At the DFT-r2SCAN level, the sodium gold sulfide NaAuS2 (space group Amm2) shows a cell volume V (8 atoms) of 185.7 Å³. At the DFT-r2SCAN level, La2AgIn3 (space group P3m1) shows a cell volume V of 167.2 Å³, a number of formula units Z of 1 and a volume per atom of 27.86 Å³. At the DFT-r2SCAN level, the lanthanum yttrium chromium carbide LaYCr2C3 (space group Cm) shows a cell volume V of 201.9 Å³ and a number of atoms in the cell of 14. According to DFT-PBEsol, the tantalum silicide Ta3Si4 (space group I4/mmm) has a cell volume V (14 atoms) of 209.7 Å³.